## YScO$_3$ (yttrium orthoscandate) (P6$_3$cm), hole-type charge carriers
r2SCAN + SOC results
thermopower S with 1e+18 carriers/cm³ at 600 K: 767 μV K⁻¹
thermopower S with 1e+19 carriers/cm³ at 600 K: 569 μV K⁻¹
thermopower S with 1e+20 carriers/cm³ at 600 K: 373 μV K⁻¹
thermopower S with 1e+21 carriers/cm³ at 600 K: 188 μV K⁻¹

## a-Cu$_{59}$Zr$_{41}$
r2SCAN results
remark: a learned potential made the glass; this method failed its lab check
thermal conductivity (electron + phonon) at 600 K: 9.51 W/(m K)

## BaAg2IrBr8 (P-1), 193Ir Mössbauer spectrum
r2SCAN+rVV10 results
chemical isomer shift of Ir relative to iridium metal: -1.61 mm/s

## MgNiO6Pu (C2/c)
r2SCAN+U results
V/N: 11.3 Å³ per atom

## Ba$_2$SrYSe$_4$ (P2/m)
r2SCAN+rVV10 results
volume-specific absorption cross-section σ$_{abs}$/V of a small sphere in H₂O (400–700 nm): 1.1 μm²/μm³
volume-specific absorption cross-section σ$_{abs}$/V of a small sphere in H₂O (700–1350 nm): 22 μm²/μm³

## BaSrScRuO$_6$ (F$\bar{4}$3m)
SevenNet-0 (machine-learned potential) results
remark: not the ground state
arithmetic mean of the Voigt and Reuss shear moduli: 68.29 GPa
Hill-averaged Young's modulus: 176.7 GPa
elastic tensor component C$_{11}$: 238.0 GPa
elastic tensor component C$_{12}$: 95.22 GPa
elastic tensor component C$_{44}$: 66.30 GPa
Poisson's ratio (Hill): 0.294

## K$_2$VCl$_3$F (Immm), without spin polarization
TM results
calculated bandgap: 0.00 eV

## Pd$_3$P$_2$S$_8$ (palladium thiophosphate) (P$\bar{3}$m1), conduction-band electrons
HSE06 + SOC results
thermopower S with 1e+18 carriers/cm³ at 900 K: -754 μV K⁻¹
thermopower S with 1e+19 carriers/cm³ at 900 K: -555 μV K⁻¹
thermopower S with 1e+20 carriers/cm³ at 900 K: -358 μV K⁻¹
thermopower S with 1e+21 carriers/cm³ at 900 K: -173 μV K⁻¹

## C5H5AgO4 (P21)
r2SCAN+rVV10 shifted to the HSE06 gap results
n(589 nm) at 8° from c: 1.64
refractive index at 589 nm for light polarized almost perpendicular to the bc plane: 1.73
refractive index n$_b$ at 589 nm: 1.75

## CsErP$_4$O$_{12}$ (P2$_1$/c)
r2SCAN results
compression modulus: 68 GPa

## melt-quenched amorphous Si$_5$Te$_{50}$S$_{45}$
r2SCAN+rVV10 results
remark: a learned potential made the glass
harmonic specific heat at 100 K: 0.211 J g⁻¹ K⁻¹
harmonic specific heat at 150 K: 0.248 J g⁻¹ K⁻¹
harmonic specific heat at 200 K: 0.269 J g⁻¹ K⁻¹
harmonic specific heat at 250 K: 0.282 J g⁻¹ K⁻¹
harmonic specific heat at room temperature: 0.290 J g⁻¹ K⁻¹
harmonic specific heat at 400 K: 0.299 J g⁻¹ K⁻¹

## Al$_2$SiS (I$\bar{4}$2d)
r2SCAN results
S-site V$_{zz}$: 1.13 ×10²¹ V/m²
EFG asymmetry parameter η at the S site: 0.00
S quadrupolar coupling constant C$_Q$ (absolute value): 1.90 MHz
highest-frequency S NQR line: 0.948 MHz